rutile-type ruthenia | GGA-PBEsol | lattice constant a 4.466 Å | lattice constant c 3.092 Å | density 7.166 g/cm³ | mean distance to the nearest neighbour 1.933 Å [experiment: a = 4.51, c = 3.11 Å (tetragonal), density 6.97 g/cm³ (tetragonal, 298 K)]
ZnSrK2Sb2 (R-3m), element: Sr | a learned potential, harmonic, on a structure that the potential relaxed and DFT didn't | lowest optical phonon at Γ (negative if imaginary) by a learned potential 55 cm⁻¹ | highest phonon at Γ without the LO shift by a learned potential 272 cm⁻¹ | lowest phonon among the waves that double the cell (negative if imaginary) by a learned potential 22 cm⁻¹ | most imaginary phonon (negative, or 0 if there is none) by a learned potential 0 cm⁻¹ | top of the phonon spectrum by a learned potential 289 cm⁻¹ | mean phonon frequency by a learned potential 102 cm⁻¹